First-principles data

Calculations on Y2CuSi3 in Fmmm with r²SCAN yield a mean Bader charge on yttrium atoms of 1.65 e, a mean Bader charge on copper atoms of -0.82 e and a mean Bader charge on silicon atoms of -0.83 e.
With r²SCAN, we obtain for FrRu2O8 in R-3m a DOS(EF) (with SOC) of 0.66 per eV per atom.
Calculations on Cs3BaGe2Cl9 in P-3m1 with r2SCAN+rVV10 yield a mean Bader atomic volume of cesium of 41.0 Å3, a mean Bader atomic volume of barium of 26.0 Å3, a mean Bader atomic volume of germanium of 15.6 Å3 and a mean Bader atomic volume of chlorine of 34.2 Å3.
Calculations on Ba3GdInS6 in R-3c with HSE yield a high-frequency dielectric constant ε∞ of 5.27, a refractive index of 2.30, a double refraction of 0.116, a reflectance in the transparent region below the gap of 0.155 and an αe of 41.1 Å³ per formula unit.
With r2SCAN+U and HSE06, we obtain for Mg4FeO5 in P-1 a vibrational frequency with the highest IR intensity of 373 cm^-1, an intensity of the strongest IR band of 1324 km/mol, an IR intensity summed over all modes of 6094 km/mol and a maximum polar-mode LO frequency ωLO of 708 cm^-1.
With r²SCAN, we obtain for Sr2Ca2Zn3 in R-3m a Sr 4d partial density of states at the Fermi level per eV per Sr atom of 0.75, a Ca 3d partial density of states at the Fermi level per eV per Ca atom of 0.48 and a Zn 3d partial density of states at the Fermi level per eV per Zn atom of 0.004.
With GGA-PBEsol, we obtain for Ti6O in P-31m (+2.4% uniaxial strain along [0001]) a lowest zone-center optical phonon frequency (negative if imaginary) of 139.3 cm^-1.
With r²SCAN, we obtain for K2CdSiTe4 in I-42m (+3% biaxial strain in the (110) plane, other dimensions held) an elastic strain energy of 9.226 meV/atom and a mean biaxial stress (tension positive) of 1.366 GPa.
Calculations on the hexagonal NbN(10-11)/TiO2(101) (I4_1/amd) contact with r2SCAN+rVV10 with HSE06 band edges (remark: this method failed a lab check: a barrier's change between two metals on one substrate) yield a barrier height ΦBn of 0.18 eV and a barrier height ΦBp of 3.41 eV.
Calculations on infinite-layer nickelate GdNiO2 with HSE yield a calculated bandgap of 0.00 eV.
With r²SCAN, we obtain for Ga_Al in IrCuAl2 in Fm-3m (1 in 16) a unit cell dimension a of 5.974 Å, an average distance from the impurity site to the 8 nearest atoms of 2.592 Å and an atomic volume change ΔΩ/Ω0 of 0.167 %.
With r2SCAN+rVV10, we obtain for Mg2Pb2AsP3 in C2 a bulk modulus of 54 GPa.
With r²SCAN, we obtain for the (113) surface of Cu15Au4Ge in P4/mmm an electron work function of 4.72 eV.
Calculations on EuHgSnS4 in Ama2 with PBEsol+U yield a total (electronic + ionic) dielectric constant of 14.4.
With r2SCAN+rVV10, we obtain for RbAuUTeSe2 in Cmcm a distance to the convex hull of 15 meV/atom, an atomisation energy per atom of 4.22 eV atom⁻¹, a calculated density of 7.26 g/cc and a heat of formation with spin-orbit effects included of -1.124 eV atom⁻¹.
With HSE, we obtain for K3Mn2O8 in R-3m a calculated Eg (direct) of 0.33 eV.
With r2SCAN+rVV10, we obtain for GaSiS3 in P-31m (at 300 K) a median speed of the phonons responsible for heat conduction along the hardest heat-flow direction of 2.3 km/s and a τ_median of heat carriers along the axis of smallest κ of 38 ps.
Calculations on GdSI in Pmmn with r2SCAN+rVV10 yield an energy per unit area required to peel a layer from the bulk of 11.6 meV/Å^2, an exfoliation energy E_exf of 44 meV/atom and a monolayer ionization energy of 7.00 eV.
Calculations on HfMn2SiC in Cmcm with r²SCAN yield a calculated band gap including spin-orbit coupling of 0.00 eV.
With r²SCAN, we obtain for CsB3S5 in P2_12_12_1 a distance to the convex hull of 10 meV/atom, an atomisation energy per atom of 4.54 eV atom⁻¹ and a calculated density of 2.50 g/cc.
Calculations on Sr4SbTe2Cl in I4/mmm with GLLB-SC yield a hole effective mass mh* harmonically averaged over directions of 0.610 m0.
With GW (G0W0@HSE06), we obtain for Rb4WS5 in P2_1 (start: HSE06) a calculated bandgap of 2.48 eV.
Calculations on YRhSi2 in Cmcm with r²SCAN yield a Drude plasma energy ħΩ_p of 5.16 eV, a vF,rms of 6.54 ×10⁵ m/s, a resistivity–mean free path product (ρλ) of 12.9 ×10⁻¹⁶ Ω m², a minimum plasma energy ħω_p of 2.97 eV, a maximum Drude plasma frequency of 6.38 eV and a resistivity scaling figure of merit ρλ for the best axis of 8.56 ×10⁻¹⁶ Ω m².
Calculations on TiSnO4 in Cmmm (gap: HSE06, wavelength: 589, thickness: 500) with r2SCAN with independent particles and HSE06's gap, where absorption reaches 1 per μm (remark: 0.71 eV above the gap) yield a photon energy at α = 1 × 10⁴ cm⁻¹ of 4.17 eV.